Q: What does r2SCAN+rVV10 give for bilayer YOCl?
A: The W_sep is 0.205 J/m^2, the interfacial shear stiffness is 10.1 GPa/nm and the spacing between the closest atomic planes of the two layers is 3.002 angstrom.

Q: What does r2SCAN+rVV10 give for P4/mmm TiAl(001) on Pnma GeS(100) (remark: this method failed a lab check: work of separation)?
A: The ideal work of separation is 3.50 J/m^2.

Q: What does r2SCAN+rVV10 give for Cmc21 WP2(010) on P-3m1 Ta2C(10-10)?
A: The ideal work of separation is 5.29 J/m^2, the shortest nearest-neighbor distance across the interface is 2.50 angstrom and the Φ(WP2) − Φ(Ta2C) is 0.78 eV.

Q: What does r2SCAN+rVV10 give for 2L-Nb3Br8?
A: The W_sep is 0.223 J/m^2, the interfacial shear stiffness is 8.50 GPa/nm and the spacing between the closest atomic planes of the two layers is 3.21 angstrom.

Task: estimate the r2SCAN+rVV10 result for P63/mmc Ru(0001) on P42/mnm TaO2(100).
Answer: ideal work of separation 2.21 J/m^2, shortest nearest-neighbor distance across the interface 2.07 angstrom and Φ(Ru) − Φ(TaO2) 0.752 eV

Q: What does r2SCAN+rVV10 give for LaCuOS(001) (P4/nmm) deposited on Cu2ZnGeTe4(001) (I-4)?
A: The ideal work of separation is 1.20 J/m^2, the shortest nearest-neighbor distance across the interface is 2.31 angstrom and the dipole-induced potential shift at the interface is -0.25 eV.

Task: estimate the r2SCAN+rVV10 result for PbTe(100) (Fm-3m) deposited on Sr3GeO(010) (Pnma).
Answer: ideal work of separation 0.919 J/m^2, shortest nearest-neighbor distance across the interface 2.24 angstrom and dipole-induced potential shift at the interface 1.69 eV

Task: estimate the r2SCAN+rVV10 result for Pbcn FeAl3Si2(001) on Fm-3m Cu(110), fit 3.
Answer: ideal work of separation 3.51 J/m^2, shortest nearest-neighbor distance across the interface 2.22 angstrom and Φ(FeAl3Si2) − Φ(Cu) 0.151 eV

Task: estimate the r2SCAN+rVV10 result for Cu(111) (Fm-3m) deposited on PtIn2(111) (Fm-3m), lattice match 2.
Answer: ideal work of separation 2.12 J/m^2, shortest nearest-neighbor distance across the interface 2.46 angstrom and Φ(Cu) − Φ(PtIn2) 0.682 eV

Task: estimate the r2SCAN+rVV10 result for the Cd(0001)–Pb-terminated PbTiO3(100) interface (remark: this method failed a lab check: a work of adhesion's change between two substrates).
Answer: ideal work of separation 0.55 J/m^2, work of adhesion W_ad (at most 2γ_metal) 0.55 J/m^2 and wetting angle θ 79 degrees

Q: What does r2SCAN+rVV10 give for MgRh2O4(110) (Fd-3m) deposited on SrAs(10-10) (P-62m)?
A: The ideal work of separation is 3.15 J/m^2, the shortest nearest-neighbor distance across the interface is 2.30 angstrom and the dipole-induced potential shift at the interface is 1.52 eV.

Task: estimate the r2SCAN+rVV10 result for BaMg2As2(10-11) (P-3m1) deposited on Ag3AsSe3(11-20) (R3c), lattice match 2.
Answer: ideal work of separation 0.799 J/m^2, shortest nearest-neighbor distance across the interface 2.51 angstrom and dipole-induced potential shift at the interface -1.32 eV

Q: What does r2SCAN+rVV10 give for YFeO3(001) (Pnma) deposited on BiFeO3(11-20) (R3c)?
A: The ideal work of separation is 2.83 J/m^2, the shortest nearest-neighbor distance across the interface is 1.93 angstrom and the dipole-induced potential shift at the interface is -0.92 eV.

Task: estimate the r2SCAN+rVV10 result for the K(110)–TaN-terminated Ta2N(10−11) interface.
Answer: ideal work of separation 0.900 J/m^2, work of adhesion W_ad (at most 2γ_metal) 0.265 J/m^2, wetting angle θ 0 degrees and equilibrium interfacial distance d_0 2.13 angstrom

Task: estimate the r2SCAN+rVV10 result for the Au(001)–polar orthorhombic hafnia-type HfO2(210) interface (remark: this method failed a lab check: a work of adhesion's change between two substrates).
Answer: ideal work of separation 0.96 J/m^2, work of adhesion W_ad (at most 2γ_metal) 0.96 J/m^2 and wetting angle θ 108 degrees

Task: estimate the r2SCAN+rVV10 result for P63/mmc Mg(0001) on R-3m LiPb(10-11).
Answer: ideal work of separation 1.13 J/m^2, shortest nearest-neighbor distance across the interface 2.90 angstrom and Φ(Mg) − Φ(LiPb) -0.160 eV

Task: estimate the r2SCAN+rVV10 result for LiI(100) (Fm-3m) deposited on Ca2Ge(100) (Pnma).
Answer: ideal work of separation 0.56 J/m^2, shortest nearest-neighbor distance across the interface 2.77 angstrom and dipole-induced potential shift at the interface 0.59 eV

Task: estimate the r2SCAN+rVV10 result for Li(110) on W-ended WC(0001) (tungsten carbide structure).
Answer: ideal work of separation 2.18 J/m^2, work of adhesion W_ad (at most 2γ_metal) 1.10 J/m^2, wetting angle θ 0 degrees and equilibrium interfacial distance d_0 2.45 angstrom

Q: What does r2SCAN+rVV10 give for P4/mmm BaNb4O6(001) on Pm-3m AuZn(100)?
A: The ideal work of separation is 1.21 J/m^2, the shortest nearest-neighbor distance across the interface is 2.12 angstrom and the Φ(BaNb4O6) − Φ(AuZn) is -1.17 eV.

Task: estimate the r2SCAN+rVV10 result for Pm-3m YB6(111) on Fm-3m Cu(111), fit 2.
Answer: ideal work of separation 2.32 J/m^2, shortest nearest-neighbor distance across the interface 2.03 angstrom and Φ(YB6) − Φ(Cu) -0.721 eV

Q: What does r2SCAN+rVV10 give for Pm-3m Ca3BiN(110) on F-43m CuI(110)?
A: The ideal work of separation is 0.46 J/m^2, the shortest nearest-neighbor distance across the interface is 2.55 angstrom and the dipole-induced potential shift at the interface is -1.29 eV.

Task: estimate the r2SCAN+rVV10 result for WC(10-10) (P-6m2) deposited on BAs(110) (F-43m) (remark: this method failed a lab check: work of separation).
Answer: ideal work of separation 2.52 J/m^2

Task: estimate the r2SCAN+rVV10 result for ZnGa2O4(111) (Fd-3m) deposited on 4H SiC(10-10).
Answer: ideal work of separation 3.29 J/m^2, shortest nearest-neighbor distance across the interface 1.71 angstrom and dipole-induced potential shift at the interface -3.51 eV

Task: estimate the r2SCAN+rVV10 result for HfO2(010) (Pbca) deposited on CsCuO(100) (Cmcm), lattice match 2.
Answer: ideal work of separation 1.11 J/m^2, shortest nearest-neighbor distance across the interface 2.00 angstrom and dipole-induced potential shift at the interface 2.03 eV

Task: estimate the r2SCAN+rVV10 result for P63/mmc PtSb(10-10) on I-42m Cu2ZnSiTe4(001) (remark: this method failed a lab check: work of separation).
Answer: ideal work of separation 0.67 J/m^2

Q: What does r2SCAN+rVV10 give for KErS2(10-14) (R-3m) deposited on BaSnO3(100) (Pm-3m)?
A: The ideal work of separation is 2.06 J/m^2, the shortest nearest-neighbor distance across the interface is 2.42 angstrom and the dipole-induced potential shift at the interface is 0.476 eV.

Q: What does r2SCAN+rVV10 give for NaF(100) (Fm-3m) deposited on CaTe(100) (Fm-3m)?
A: The ideal work of separation is 0.517 J/m^2, the shortest nearest-neighbor distance across the interface is 2.38 angstrom and the dipole-induced potential shift at the interface is -1.97 eV.

Q: What does r2SCAN+rVV10 give for BeTe(110) (F-43m) deposited on ZnSiAs2(110) (I-42d), lattice match 3?
A: The work of separation W_sep is 0.47 J/m^2, the distance between the closest film and substrate atoms is 2.17 angstrom and the dipole-induced energy shift at the interface is -0.23 eV.

Task: estimate the r2SCAN+rVV10 result for Bi2Al4O9(010) (Pbam) deposited on BP(110) (F-43m).
Answer: ideal work of separation 1.35 J/m^2, shortest nearest-neighbor distance across the interface 1.38 angstrom and dipole-induced potential shift at the interface -1.26 eV

Q: What does r2SCAN+rVV10 give for Au(110) (Fm-3m) deposited on MnBi(10-10) (P63/mmc)?
A: The ideal work of separation is 1.80 J/m^2, the shortest nearest-neighbor distance across the interface is 2.65 angstrom and the Φ(Au) − Φ(MnBi) is 0.490 eV.

Task: estimate the r2SCAN+rVV10 result for V3Sn(111) (Pm-3n) deposited on Ba4Ta2O9(0001) (P63/m) (remark: this method failed a lab check: work of separation).
Answer: ideal work of separation 1.26 J/m^2

Task: estimate the r2SCAN+rVV10 result for LaPd3(111) (Pm-3m) deposited on BaTe(100) (Fm-3m) (remark: this method failed a lab check: work of separation).
Answer: ideal work of separation 1.01 J/m^2